B₂FeNb₂ (space group Immm)
functional: r2SCAN
number of electrons in occupied 4d states per Nb atom: 4.1
EF-referenced center of mass of the occupied Nb 4d partial DOS: -2.77 eV
number of electrons in occupied 3d states per Fe atom: 6.6
EF-referenced center of mass of the occupied Fe 3d partial DOS: -2.70 eV
number of electrons in occupied 2p states per B atom: 2.6
EF-referenced center of mass of the occupied B 2p partial DOS: -3.78 eV

AgOSY (space group R3̄m)
functional: r2SCAN
number of electrons in occupied 4d states per Ag atom: 9.8
silver 4d band centre (filled states only, valence band top at zero): -3.45 eV
number of electrons in occupied 4d states per Y atom: 1.3
yttrium 4d band centre (filled states only, valence band top at zero): -3.49 eV
number of electrons in occupied 2p states per O atom: 4.9
oxygen 2p band centre (filled states only, valence band top at zero): -3.22 eV

HoTeI (space group Pmmn)
functional: r2SCAN+rVV10
number of electrons in occupied 5d states per Ho atom: 1.9
number of electrons in occupied 5s states per Te atom: 1.7
tellurium 5s band centre (filled states only, valence band top at zero): -10.30 eV
number of electrons in occupied 5p states per Te atom: 4.6
tellurium 5p band centre (filled states only, valence band top at zero): -1.82 eV
number of electrons in occupied 5p states per I atom: 5.3

O₆PbV₂ (space group Pnma)
functional: r2SCAN
number of electrons in occupied 2p states per O atom: 4.8
oxygen 2p band centre (filled states only, valence band top at zero): -2.61 eV

Bi₆Rh₇Y₄ (space group Im3̄m)
functional: r2SCAN
number of electrons in occupied 4d states per Y atom: 2.1
EF-referenced center of mass of the occupied Y 4d partial DOS: -2.92 eV
number of electrons in occupied 4d states per Rh atom: 8.4
EF-referenced center of mass of the occupied Rh 4d partial DOS: -2.51 eV
number of electrons in occupied 6s states per Bi atom: 1.6
EF-referenced center of mass of the occupied Bi 6s partial DOS: -11.94 eV

NiRhTeO6 (space group P42nm)
functional: r2SCAN+U
number of electrons in occupied 5p states per Te atom: 1.3
tellurium 5p band centre (filled states only, valence band top at zero): -6.70 eV
number of electrons in occupied 2p states per O atom: 5.0
oxygen 2p band centre (filled states only, valence band top at zero): -3.99 eV

CuLi₇N₄Sr₂ (space group Imm2)
functional: r2SCAN
number of electrons in occupied 3d states per Cu atom: 9.6
copper 3d band centre (filled states only, valence band top at zero): -2.84 eV
number of electrons in occupied 2p states per N atom: 4.8
nitrogen 2p band centre (filled states only, valence band top at zero): -1.63 eV

CsF₄PdRb (space group Pmmm)
functional: r2SCAN
number of electrons in occupied 2p states per F atom: 5.7
fluorine 2p band centre (filled states only, valence band top at zero): -3.68 eV